Computed values

According to r²SCAN, TlAlF₆ (space group Fm3̄m) has an atomic volume of 15.5 Å³/atom.